Computed values

Task: estimate the r²SCAN result for CaMg2Au4Ga [R-3m].
Answer: N(EF) including spin-orbit coupling 0.33 per eV per atom

Task: estimate the r²SCAN result for TaNbIrPd [Pmmm].
Answer: N(EF) including spin-orbit coupling 0.70 per eV per atom

Q: What does r²SCAN give for TaV2Mo8 [C2/m]?
A: The N(EF) including spin-orbit coupling is 0.50 per eV per atom.

Q: What does r²SCAN give for Nb5GaSb2 [I4/mcm]?
A: The N(EF) including spin-orbit coupling is 0.45 per eV per atom.

Q: What does r²SCAN give for HfMnSb2 [P-3m1]?
A: The N(EF) including spin-orbit coupling is 0.35 per eV per atom.

Task: estimate the r²SCAN result for Ca₂Pt₆AsP [Pmmn].
Answer: N(EF) including spin-orbit coupling 0.35 per eV per atom

Task: estimate the r²SCAN result for Sr2Pt7ZnP3 [I-4m2].
Answer: N(EF) including spin-orbit coupling 0.38 per eV per atom

Task: estimate the r²SCAN+U result for RaFe₂CmO₅ [P4/mmm].
Answer: N(EF) including spin-orbit coupling 0.06 per eV per atom